Calculated properties

According to HSE06 hybrid DFT, lithium replacing gallium neighboring beryllium at an interstitial site in hexagonal GaN (remark: Li_Ga–Be_i can rearrange into a lower defect) has a pair binding energy (p-type limit, EF = Ev, positive if bound) of 2.37 eV.

According to r2SCAN meta-GGA, germanium replacing lanthanum neighboring germanium replacing lanthanum in hexagonal La2O3 [P-3m1] has a pair binding energy (Ge_La^• + Ge_La^• ⇌ (Ge_La–Ge_La)^••, positive if bound) of -0.12 eV, a pair binding energy (Ge_La′ + Ge_La^• ⇌ (Ge_La–Ge_La)^×, positive if bound) of 0.75 eV and a pair binding energy (Ge_La′ + Ge_La′ ⇌ (Ge_La–Ge_La)′′, positive if bound) of 0.24 eV.

At the HSE06 hybrid DFT level, antimony at a substitutional site neighboring the silicon self-interstitial in diamond cubic Si [Fd-3m] (remark: the host may rearrange around Sb_Si–Si_i(-1)) shows a pair binding energy (n-type limit, EF = Ec, positive if bound) of 0.59 eV.

According to PBE0, aluminum replacing zinc neighboring fluorine replacing oxygen in zincite (ZnO) has a pair binding energy (Al_Zn^• + F_O^• ⇌ (Al_Zn–F_O)^••, positive if bound) of -0.80 eV.

At the HSE06 hybrid DFT level, phosphorus replacing germanium neighboring silicon replacing germanium in quartz-type GeO2 (remark: P_Ge–Si_Ge(-1) has rearranged away from the named sites; the host may rearrange around P_Ge–Si_Ge(-1); the host may rearrange around P_Ge(-1)) shows a pair binding energy (P_Ge′ + Si_Ge^× ⇌ (P_Ge–Si_Ge)′, positive if bound) of 0.02 eV.

At the r2SCAN meta-GGA level, Si on In's site next to a vacancy of In in bixbyite In2O3 [Ia-3] (remark: the host may rearrange around Si_In–v_In(+2); the host may rearrange around v_In(+1)) shows a pair binding energy (Si_In^• + V_In^• ⇌ (Si_In–V_In)^••, positive if bound) of 0.93 eV.

At the HSE06 hybrid DFT level, lanthanum replacing hafnium neighboring an oxygen vacancy in zircon-type HfSiO4 shows a pair binding energy (La_Hf^× + V_O^•• ⇌ (La_Hf–V_O)^••, positive if bound) of 0.97 eV, a pair binding energy (La_Hf′ + V_O^•• ⇌ (La_Hf–V_O)^•, positive if bound) of 1.35 eV, a pair binding energy (La_Hf′ + V_O^× ⇌ (La_Hf–V_O)′, positive if bound) of 0.64 eV, a pair binding energy (La_Hf′ + V_O′ ⇌ (La_Hf–V_O)′′, positive if bound) of 0.44 eV and a pair binding energy (La_Hf′ + V_O′′ ⇌ (La_Hf–V_O)′′′, positive if bound) of -0.49 eV.

At the HSE06 hybrid DFT level, fluorine replacing oxygen neighboring hydrogen at an interstitial site in α-SnO shows a pair binding energy (p-type limit, EF = Ev, positive if bound) of -0.01 eV.

At the HSE06 hybrid DFT level, B on Mg's site next to Sc on Mg's site in MgO [Fm-3m] (remark: B_Mg–Sc_Mg(-2) has rearranged away from the named sites; some electrons of B_Mg(-2) may be the host's own) shows a pair binding energy (B_Mg′′ + Sc_Mg^× ⇌ (B_Mg–Sc_Mg)′′, positive if bound) of 1.52 eV.

According to r2SCAN meta-GGA, zirconium replacing yttrium neighboring hydrogen at an interstitial site in C-type Y2O3 has a pair binding energy (Zr_Y^• + H_i^• ⇌ (Zr_Y–H_i)^••, positive if bound) of -0.26 eV, a pair binding energy (Zr_Y^• + H_i′ ⇌ (Zr_Y–H_i)^×, positive if bound) of 0.29 eV, a pair binding energy (Zr_Y^× + H_i′ ⇌ (Zr_Y–H_i)′, positive if bound) of 0.14 eV and a pair binding energy (Zr_Y′ + H_i′ ⇌ (Zr_Y–H_i)′′, positive if bound) of -0.05 eV.

At the PBE0 level, tungsten replacing hafnium neighboring an oxygen vacancy in monoclinic HfO2 [P21/c] shows a pair binding energy (W_Hf′ + V_O′ ⇌ (W_Hf–V_O)′′, positive if bound) of 1.55 eV.

According to HSE06 hybrid DFT, sulfur at a substitutional site neighboring tin at a substitutional site in diamond-cubic Ge [Fd-3m] has a pair binding energy (p-type limit, EF = Ev, positive if bound) of 0.31 eV, a pair binding energy (EF = Ev + Eg/2, positive if bound) of 0.27 eV, a pair binding energy (n-type limit, EF = Ec, positive if bound) of 0.24 eV and a pair binding energy (neutral pair from neutral constituents, positive if bound) of 0.24 eV.

According to r2SCAN meta-GGA, hafnium replacing indium neighboring an indium vacancy in InGaZnO4 [P2/m] (ordered alloy) (remark: the host may rearrange around Hf_In–v_In(+1); Hf_In–v_In can rearrange into a lower defect; the host may rearrange around v_In(0)) has a pair binding energy (Hf_In^• + V_In^× ⇌ (Hf_In–V_In)^•, positive if bound) of 0.66 eV.

At the HSE06 hybrid DFT level, an oxygen vacancy neighboring hydrogen at an interstitial site in low quartz (SiO2) shows a pair binding energy (V_O^× + H_i^• ⇌ (V_O–H_i)^•, positive if bound) of 0.82 eV and a pair binding energy (V_O^× + H_i′ ⇌ (V_O–H_i)′, positive if bound) of 0.70 eV.

At the HSE06 hybrid DFT level, antisite carbon on the silicon sublattice neighboring a silicon vacancy in 4H-SiC [P63mc] (remark: C_Si–v_Si(+1) can rearrange into a lower defect; C_Si–v_Si can rearrange into a lower defect; v_Si can rearrange into a lower defect) shows a pair binding energy (C_Si^× + V_Si^× + h⁺ ⇌ (C_Si–V_Si)^•, positive if bound) of 0.81 eV.

According to HSE06 hybrid DFT, carbon replacing oxygen neighboring sulfur replacing oxygen in monoclinic Ga2O3 has a pair binding energy (EF = Ev + Eg/2, positive if bound) of 0.47 eV, a pair binding energy (n-type limit, EF = Ec, positive if bound) of 0.58 eV and a pair binding energy (neutral pair from neutral constituents, positive if bound) of 1.29 eV.

According to r2SCAN meta-GGA, fluorine replacing oxygen neighboring nitrogen replacing oxygen in rutile SnO2 [P42/mnm] has a pair binding energy (F_O^• + N_O^× ⇌ (F_O–N_O)^•, positive if bound) of 0.14 eV and a pair binding energy (F_O^• + N_O′ ⇌ (F_O–N_O)^×, positive if bound) of 0.72 eV.

At the r2SCAN meta-GGA level, Ga on Zr's site next to La on Zr's site in monoclinic ZrO2 [P21/c] (remark: the host may rearrange around Ga_Zr–La_Zr(0)) shows a pair binding energy (Ga_Zr^× + La_Zr^× ⇌ (Ga_Zr–La_Zr)^×, positive if bound) of 1.72 eV.

At the PBE0 level, nitrogen replacing oxygen neighboring nitrogen replacing oxygen in alpha-Al2O3 [R-3c] shows a pair binding energy (N_O^• + N_O^• ⇌ (N_O–N_O)^••, positive if bound) of 2.88 eV, a pair binding energy (N_O^× + N_O^• ⇌ (N_O–N_O)^•, positive if bound) of 2.04 eV, a pair binding energy (N_O^× + N_O^× ⇌ (N_O–N_O)^×, positive if bound) of 0.97 eV, a pair binding energy (N_O′ + N_O^× ⇌ (N_O–N_O)′, positive if bound) of 0.31 eV and a pair binding energy (N_O′ + N_O′ ⇌ (N_O–N_O)′′, positive if bound) of -0.45 eV.

At the HSE06 hybrid DFT level, phosphorus replacing tellurium neighboring a cadmium vacancy in zinc blende CdTe [F-43m] (remark: the host may rearrange around P_Te–v_Cd(-1); P_Te–v_Cd can rearrange into a lower defect) shows a pair binding energy (EF = Ev + Eg/2, positive if bound) of -0.13 eV.

According to PBE0, hydrogen at an interstitial site neighboring hydrogen at an interstitial site in α-CaF2 has a pair binding energy (H_i^• + H_i^• ⇌ (H_i–H_i)^••, positive if bound) of -0.45 eV, a pair binding energy (H_i′ + H_i^• ⇌ (H_i–H_i)^×, positive if bound) of 3.75 eV and a pair binding energy (H_i′ + H_i′ ⇌ (H_i–H_i)′′, positive if bound) of -0.15 eV.

At the HSE06 hybrid DFT level, tin replacing gallium neighboring tin replacing gallium in cubic GaAs shows a pair binding energy (Sn_Ga^• + Sn_Ga^• ⇌ (Sn_Ga–Sn_Ga)^••, positive if bound) of -0.29 eV.